Simulation summary

compound; symmetry; functional; result
Pb₂Bi₂Te₅; P3̄m1; rev-vdW-DF2; "cell volume 317.4 Å³; number of formula units Z 1"
Y₅InGe₂; Cmcm; DFT (r2SCAN); "cell volume 850.9 Å³; number of formula units Z 4"
InPbI3; Cmcm; DFT-PBEsol; "volume of the conventional unit cell 782.6 Å³; number of atoms in the cell 20"
Sc₃In₄Si₂; P6̄2m; PET-MAD-S 1.6 (machine-learned potential); unit cell volume (Z = 1) 190.9 Å³
zirconium silicon selenide; P4/nmm; MACE-MPA-0 (machine-learned potential); "unit cell volume (Z = 2) 111.4 Å³; volume per atom 18.57 Å³"
Ga₂AlBAs₄; R3m; DFT (r2SCAN); "cell volume V (hexagonal axes) 493.0 Å³; number of formula units Z 3"
TaNbMoP3; P-6; DFT (LDA); "volume of the conventional unit cell 88.75 Å³; number of formula units Z 1"
Fe₈Rh; I4/mmm; DFT (r2SCAN); "cell volume V 218.9 Å³; number of atoms in the cell 18"
Hf₃P₂S₃; P6̄2m; DFT-PBE; "volume of the unit cell 156.0 Å³; number of atoms in the cell 8; volume per atom 19.51 Å³"
C₉H₁₆N₂O₆; Cc; r2SCAN+rVV10; "conventional cell volume (Z = 4) 1074 Å³; volume per atom 8.140 Å³"
ZrNiZnSi2; I-4m2; hybrid DFT (HSE06); unit cell volume (Z = 2) 143.5 Å³
ZrTi2Te; Cmcm; DFT (r2SCAN); unit cell volume (Z = 4) 318.7 Å³
Gd₅Sc₃O₁₂; I2₁2₁2₁; DFT (r2SCAN); "cell volume 1140 Å³; number of formula units Z 4"
PuNi3-type YIr₃; -; DFT (r2SCAN); "unit cell volume (hexagonal axes) 631.4 Å³; number of atoms in the cell 36; volume per atom 17.54 Å³"
YHfAs; I4/mmm; DFT (r2SCAN); conventional cell volume (Z = 4) 262.4 Å³
Li₂NbAsO₆; R3; DFT-PBEsol; "unit cell volume (hexagonal axes) 308.6 Å³; number of formula units Z 3; volume per atom 10.29 Å³"
Au3Pd2; Immm; EAM (force field); cell volume V (Z = 2) 160.6 Å³
beta-indium monoselenide; -; r2SCAN+D3(BJ); "unit-cell volume 237.4 Å³; number of formula units Z 4"
CoCu₇; P6̄m2; DFT-PBEsol; "unit cell volume 89.82 Å³; number of formula units Z 1"
CsNaSiF₆; F4̄3m; r2SCAN+rVV10; unit-cell volume (36 atoms) 572.0 Å³
Rh₃GaAs₂; Pnma; r2SCAN+rVV10; "unit cell volume 364.1 Å³; number of atoms in the cell 24"
SrAu₂SnSeS₃; P1; DFT (r2SCAN); "conventional cell volume (Z = 1) 214.2 Å³; volume per atom 26.77 Å³"
ZrTaSiGe; Pmm2; PET-OMat-S (machine-learned potential); "cell volume 140.8 Å³; number of formula units Z 2"
Mn₃W₃Si₂; R32; hybrid DFT (HSE06); "unit-cell volume (hexagonal axes) 304.8 Å³; number of atoms in the cell 24"